Simulation summary

r2SCAN meta-GGA gives KBa₇Sr₇Gd(O₂)₁₆ (P1, No. 1) a cell volume of 745.0 Å³ and a number of atoms in the cell of 48. r2SCAN meta-GGA predicts that ilmenite magnesium titanium trioxide has a cell volume (hexagonal axes, Z = 6) of 307.0 Å³. HSE06+D3 predicts that ordered Si₀.₇₅Ge₀.₂₅Cl₂ (Pm, No. 6) has a cell volume (12 atoms) of 358.1 Å³. DFT (PBEsol) gives VTaMnGe (F-43m) a cell volume of 220.0 Å³, a number of atoms in the cell of 16 and a volume per atom of 13.75 Å³. HSE06 hybrid DFT gives UCo6Ge6 (P6/mmm) (remark: doubtful) a cell volume (13 atoms) of 172.4 Å³. r2SCAN meta-GGA gives YAu₂Cd (Fm3̄m, No. 225) a cell volume (Z = 4) of 332.9 Å³. r2SCAN meta-GGA predicts that KNbWO₆ (Imma, No. 74) has a cell volume (Z = 4) of 555.1 Å³ and a volume per atom of 15.42 Å³. r²SCAN+rVV10 predicts that Ba₂Ag₃Te₄ (Cmce, No. 64) has a cell volume of 1047 Å³ and a number of formula units Z of 4. SevenNet-l3i5 (machine-learned potential) predicts that KYIrO₄ (I4mm, No. 107) has a cell volume (14 atoms) of 190.4 Å³. SevenNet-0 (machine-learned potential) gives ordered NiGe₀.₂₅Si₀.₇₅ (R3, No. 146) a cell volume (hexagonal axes, 24 atoms) of 283.4 Å³. DFT (PBE) predicts that MgZnO₂ (P4̄m2, No. 115) has a cell volume of 99.12 Å³ and a number of formula units Z of 2. r²SCAN+rVV10 gives Rb₂Mg₃Te₄ (Ibam, No. 72) a cell volume (36 atoms) of 1278 Å³. r²SCAN+rVV10 gives CaNi₄Bi₁₂ (Im3̄, No. 204) a cell volume of 886.7 Å³ and a number of formula units Z of 2. DFT (PBE) predicts that HgSe₂ (Pa3̄, No. 205) has a cell volume (12 atoms) of 324.2 Å³. DFT (PBEsol) predicts that In₂GaTe₂Se (Immm, No. 71) has a cell volume of 314.9 Å³ and a number of formula units Z of 2. r²SCAN+U predicts that Na₄Mn₁₁O₂₄ (C2/m, No. 12) has a cell volume (78 atoms) of 958.6 Å³ and a volume per atom of 12.29 Å³.